First-principles data

Crystal	Symmetry	System	Method	Result
V3Co2 intermetallic	P4/mmm, No. 123	-	PBEsol+DMFT	Sommerfeld coefficient γ 51.45 mJ/(mol K²)
NbWSi2C4	P3m1, No. 156	-	PBEsol+DMFT	Sommerfeld coefficient γ 6.312 mJ/(mol K²)
CaPdO3	Cmcm	-	DFT-r2SCAN	min. optical phonon freq. at Γ (imag. as negative) 136.2 cm-1; average linear thermal expansion coefficient at 300 K 7.792 ppm/K; mode-averaged Grüneisen parameter at T = 300 K 1.343; constant-pressure heat capacity at 300 K 95.65 J/(mol K); S_298.15 84.60 J/(mol K)
TaNb7 intermetallic	I4/mmm, No. 139	-	DFT-r2SCAN	formation energy relative to the convex hull 3 meV atom⁻¹; crystal binding energy relative to isolated atoms 6.62 eV per atom; Fermi-level density of states 1.40 per eV per atom; band value of the electronic specific heat coefficient 26.40 mJ/(mol K²); ρ 9.57 g/cm³; SOC-corrected formation energy -0.001 eV per atom
Sm2Ru3Si5	P4/mnc	-	DFT-r2SCAN	formation energy relative to the convex hull 0.0 meV atom⁻¹; Fermi-level density of states 0.26 per eV per atom; band value of the electronic specific heat coefficient 6.2 mJ/(mol K²); ρ 7.50 g/cm³
americium oxide Am9O16	P-1, No. 2	-	DFT-r2SCAN	formation energy relative to the convex hull 0.0 meV atom⁻¹; crystal binding energy relative to isolated atoms 5.83 eV per atom; Fermi-level density of states 0.48 per eV per atom; band value of the electronic specific heat coefficient 28.0 mJ/(mol K²); ρ 11.19 g/cm³; SOC-corrected formation energy -3.292 eV per atom
titanium cobalt phosphide Ti2CoP	P2_1/m, No. 11	-	DFT-r2SCAN	formation energy relative to the convex hull 109 meV atom⁻¹; crystal binding energy relative to isolated atoms 5.22 eV per atom; Fermi-level density of states 0.70 per eV per atom; band value of the electronic specific heat coefficient 6.56 mJ/(mol K²); ρ 5.59 g/cm³
zirconium iron germanide ZrFe6Ge6	P6/mmm, No. 191	-	DFT-r2SCAN	formation energy relative to the convex hull 0.0 meV atom⁻¹; crystal binding energy relative to isolated atoms 4.59 eV per atom; Fermi-level density of states 0.19 per eV per atom; band value of the electronic specific heat coefficient 5.9 mJ/(mol K²); ρ 7.92 g/cm³
Sc2Ru2In intermetallic	Immm, No. 71	-	DFT-r2SCAN	formation energy relative to the convex hull 100 meV atom⁻¹; crystal binding energy relative to isolated atoms 5.05 eV per atom; Fermi-level density of states 0.48 per eV per atom; band value of the electronic specific heat coefficient 5.65 mJ/(mol K²); ρ 7.20 g/cm³
Ba2YIn2Bi4	C2/m	-	r2SCAN+rVV10	formation energy relative to the convex hull 44 meV atom⁻¹; crystal binding energy relative to isolated atoms 3.47 eV per atom; Fermi-level density of states 0.31 per eV per atom; band value of the electronic specific heat coefficient 6.66 mJ/(mol K²); ρ 7.59 g/cm³; SOC-corrected formation energy -0.760 eV per atom
Zr2NiAl8 intermetallic	P4/mmm, No. 123	-	DFT-r2SCAN	formation energy relative to the convex hull 19 meV atom⁻¹; crystal binding energy relative to isolated atoms 4.58 eV per atom; Fermi-level density of states 0.38 per eV per atom; band value of the electronic specific heat coefficient 9.9 mJ/(mol K²); ρ 4.20 g/cm³
HgP2	R3m	-	r2SCAN+rVV10	lattice vibrational entropy at 50 K 32.4 J/(mol K); lattice vibrational entropy at 100 K 57.9 J/(mol K); lattice vibrational entropy at 200 K 93.6 J/(mol K); lattice vibrational entropy at 298 K 118.8 J/(mol K); lattice vibrational entropy at 600 K 167.7 J/(mol K); lattice vibrational entropy at 1000 K 205.2 J/(mol K)
Ba2Mn(BO3)2	R-3m, No. 166	-	r2SCAN+U	C_v(50 K) 45 J/(mol K); C_v(100 K) 102 J/(mol K); C_v(200 K) 162 J/(mol K); C_v(298 K) 194 J/(mol K); C_v(600 K) 241 J/(mol K); C_v(1000 K) 260 J/(mol K)
SrAuIn intermetallic	Pnma, No. 62	-	DFT-r2SCAN	lattice vibrational entropy at 50 K 28.2 J/(mol K); lattice vibrational entropy at 100 K 66.9 J/(mol K); lattice vibrational entropy at 200 K 114.6 J/(mol K); lattice vibrational entropy at 298 K 143.7 J/(mol K); lattice vibrational entropy at 600 K 195.6 J/(mol K); lattice vibrational entropy at 1000 K 233.7 J/(mol K)
MgPd2Zn2 intermetallic	P4/mbm, No. 127	-	DFT-r2SCAN	formation energy relative to the convex hull 85 meV atom⁻¹; crystal binding energy relative to isolated atoms 3.06 eV per atom; Fermi-level density of states 0.32 per eV per atom; band value of the electronic specific heat coefficient 3.80 mJ/(mol K²); ρ 7.91 g/cm³
TaFe4Ru	F-43m	-	DFT-r2SCAN	formation energy relative to the convex hull 80 meV atom⁻¹; crystal binding energy relative to isolated atoms 5.55 eV per atom; Fermi-level density of states 0.77 per eV per atom; band value of the electronic specific heat coefficient 10.86 mJ/(mol K²); ρ 10.72 g/cm³; SOC-corrected formation energy -0.065 eV per atom
yttrium nitride Y4N3	I4/mmm, No. 139	-	DFT-r2SCAN	formation energy relative to the convex hull 69 meV atom⁻¹; crystal binding energy relative to isolated atoms 6.02 eV per atom; Fermi-level density of states 0.29 per eV per atom; band value of the electronic specific heat coefficient 4.83 mJ/(mol K²); ρ 5.56 g/cm³
Y13Co2	C2/m	double counting: fixed, bands: r2scan, kelvin: 600	r2SCAN+DMFT at 600 K with a fixed double counting	proportion of states on the magnetic ions at the poorer edge of the DMFT band gap, defined as 0 if the gap is absent or set by a broad band 0.00 %; electronic heat capacity coefficient by DMFT 53.1 mJ/(mol K²)
zirconium iron silicide Zr2FeSi	Amm2, No. 38	-	DFT-r2SCAN	formation energy relative to the convex hull 136 meV atom⁻¹; crystal binding energy relative to isolated atoms 5.70 eV per atom; Fermi-level density of states 0.56 per eV per atom; band value of the electronic specific heat coefficient 5.24 mJ/(mol K²); ρ 6.22 g/cm³
calcium scandium copper germanide CaScCu2Ge2	P-3m1, No. 164	-	DFT-r2SCAN	formation energy relative to the convex hull 0.0 meV atom⁻¹; crystal binding energy relative to isolated atoms 4.23 eV per atom; Fermi-level density of states 0.46 per eV per atom; band value of the electronic specific heat coefficient 6.48 mJ/(mol K²); ρ 5.44 g/cm³
calcium gallium arsenide Ca5Ga2As	I4/mcm, No. 140	-	DFT-r2SCAN	formation energy relative to the convex hull 60 meV atom⁻¹; crystal binding energy relative to isolated atoms 3.04 eV per atom; Fermi-level density of states 0.48 per eV per atom; band value of the electronic specific heat coefficient 9.12 mJ/(mol K²); ρ 3.12 g/cm³
Ba2Ca2SbAsO	I4mm	-	r2SCAN+rVV10	C_v(50 K) 66.5 J/(mol K); C_v(100 K) 120.4 J/(mol K); C_v(200 K) 155.4 J/(mol K); C_v(298 K) 165.2 J/(mol K); C_v(600 K) 172.2 J/(mol K); C_v(1000 K) 173.6 J/(mol K)
Ti5Mn4Ir	P4/mmm	-	DFT-r2SCAN	formation energy relative to the convex hull 16 meV atom⁻¹; crystal binding energy relative to isolated atoms 4.68 eV per atom; Fermi-level density of states 0.67 per eV per atom; band value of the electronic specific heat coefficient 15.8 mJ/(mol K²); ρ 7.86 g/cm³; SOC-corrected formation energy -0.335 eV per atom
Mg6CuIn2 intermetallic	P-62m, No. 189	-	DFT-r2SCAN	formation energy relative to the convex hull 5 meV atom⁻¹; crystal binding energy relative to isolated atoms 2.22 eV per atom; Fermi-level density of states 0.38 per eV per atom; band value of the electronic specific heat coefficient 8.10 mJ/(mol K²); ρ 3.87 g/cm³
T′-La2CuO4	-	under biaxial strain of +0.8% in the (100) plane	PBEsol+DMFT	Sommerfeld coefficient γ 2.590 mJ/(mol K²)
Au4Al	-	-	DFT-r2SCAN	relative volume of formation -1.32 %; formation enthalpy -102.45 kJ/mol; signed distance to the convex hull of competing phases (negative if stable) -6.25 kJ/mol; elastic modulus (E) 61.200 GPa; B_0 141.6 GPa; shear modulus G 21.4 GPa
VSn2Se6	P-31m	sheet, 1 layer	PBEsol+DMFT	Sommerfeld coefficient γ 11.808 mJ/(mol K²)
pyrite-type ZnSe2	Pa-3	-	PBEsol, harmonic	upper bound over lower bound of the lowest phononic bandgap from DFT-PBEsol (taken as 1 without a gap) 1.413; E_ZPE from PBEsol phonons 24.7 meV atom⁻¹; vibrational contribution to the entropy at T = 298 K from DFT-PBEsol 117.6 J/(mol K)
zirconium nickel phosphide Zr2NiP2	P6_3/mmc, No. 194	-	DFT-r2SCAN	C_v(50 K) 19.5 J/(mol K); C_v(100 K) 57.0 J/(mol K); C_v(200 K) 95.5 J/(mol K); C_v(298 K) 109.5 J/(mol K); C_v(600 K) 120.5 J/(mol K); C_v(1000 K) 123.0 J/(mol K)
titanium tantalum carbide TiTa2C2	Immm, No. 71	-	PBEsol+DMFT	Sommerfeld coefficient γ 5.350 mJ/(mol K²)
GaPO3S	P1, No. 1	-	DFT-r2SCAN	C_v(50 K) 21.6 J/(mol K); C_v(100 K) 46.2 J/(mol K); C_v(200 K) 82.2 J/(mol K); C_v(298 K) 103.8 J/(mol K); C_v(600 K) 132.0 J/(mol K); C_v(1000 K) 142.2 J/(mol K)
Y6Mg23Bi intermetallic	Fm-3m, No. 225	-	DFT-r2SCAN	formation energy relative to the convex hull 0.0 meV atom⁻¹; crystal binding energy relative to isolated atoms 2.37 eV per atom; Fermi-level density of states 0.62 per eV per atom; band value of the electronic specific heat coefficient 44.1 mJ/(mol K²); ρ 2.91 g/cm³; SOC-corrected formation energy -0.153 eV per atom